Simulation summary

Within DFT (r2SCAN), CdSnSTe (R3m) is found to have a cell volume (hexagonal axes) of 628.8 Å³ and a number of atoms in the cell of 24.
Ag2ZrTeO6 (#146) was studied in DFT (PBEsol), where its cell volume (hexagonal axes) equals 410.2 Å³ and its number of atoms in the cell equals 30.
AlPOTe2Se (P1) was studied in MACE-MPA-0 (machine-learned potential), where its cell volume (6 atoms) equals 167.6 Å³.
Within MS0, SrZrPt2 (#123) is found to have a cell volume of 86.60 Å³ and a number of atoms in the cell of 4.
B1 rubidium chloride was studied in DFT (PBEsol), where its cell volume (8 atoms) equals 279.9 Å³.
MnCoNiMg (#216) was studied in HISS (remark: doubtful), where its cell volume (16 atoms) equals 231.0 Å³ and its volume per atom equals 14.44 Å³.
Cr3Ni7 (#12) was studied in DFT (r2SCAN), where its cell volume equals 222.2 Å³ and its number of atoms in the cell equals 20.
Within DFT (PBE), WAl3 (#139) is found to have a cell volume (8 atoms) of 122.1 Å³ and a volume per atom of 15.27 Å³.
Within HISS+SOC, CdMgSSe (#115) is found to have a cell volume of 203.5 Å³ and a number of formula units Z of 2.
RbCuTe3 (#15) was studied in hybrid DFT (HSE06), where its cell volume equals 706.0 Å³, its number of formula units Z equals 4 and its volume per atom equals 35.30 Å³.
Within DFT (r2SCAN), RbNaMo3O10 (#62) is found to have a cell volume of 896.4 Å³ and a number of atoms in the cell of 60.
Within DFT (PBEsol), Ag2HgGeTe3S (#8) is found to have a cell volume of 458.3 Å³ and a number of formula units Z of 2.